crystal  symmetry  theory  result
Zr9Re4P  P63/mmc  r²SCAN  mean Bader charge on zirconium atoms 0.97 e; mean Bader charge on rhenium atoms -1.65 e; mean Bader charge on phosphorus atoms -2.15 e
DyCrB4  Pbam  r²SCAN  mean Bader charge on dysprosium atoms 1.66 e; mean Bader charge on chromium atoms 0.90 e; mean Bader charge on boron atoms -0.64 e
Li4Ni3Ti3Sn2O16  P1  r2SCAN+U  mean Bader charge on lithium atoms 0.89 e; mean Bader charge on nickel atoms 1.41 e; mean Bader charge on titanium atoms 2.38 e; mean Bader charge on tin atoms 2.57 e; mean Bader charge on oxygen atoms -1.25 e
Nb2S10Si  P21212  r2SCAN+rVV10  mean Bader charge on niobium atoms 1.86 e; mean Bader charge on silicon atoms 2.71 e; mean Bader charge on sulfur atoms -0.64 e